Within DFT-PBEsol, Cu2ZnGeSe2STe (P1) is found to have a volume of the unit cell of 173.9 Å³, a number of formula units Z of 1 and a volume per atom of 21.74 Å³.

La2Co2Ge (R-3m) was studied in DFT (LDA), where its unit cell volume (hexagonal axes) equals 342.7 Å³ and its number of formula units Z equals 3.

Within SevenNet-0 (machine-learned potential), Mo (Im-3m) is found to have a unit-cell volume (2 atoms) of 31.77 Å³ and a volume per atom of 15.89 Å³.

ScAgZn4 (P63mc) was studied in PET-OMAD-S (machine-learned potential), where its unit cell volume equals 185.1 Å³ and its number of formula units Z equals 2.

Within DFT (r2SCAN), NbMoGe4 (P4/mmm) is found to have a cell volume (6 atoms) of 93.78 Å³.

Within MACE-MPA-0 (machine-learned potential), Sr4CuAuAs2 (P4/mmm) is found to have a unit cell volume (Z = 1) of 222.9 Å³ and a volume per atom of 27.86 Å³.

Li3In2 (R-3m) was studied in vdW-DF-C09, where its cell volume V (hexagonal axes) equals 282.8 Å³, its number of formula units Z equals 3 and its volume per atom equals 18.85 Å³.

Within r²SCANh, Cs2HgGeO4 (C2) is found to have a cell volume of 316.0 Å³ and a number of atoms in the cell of 16.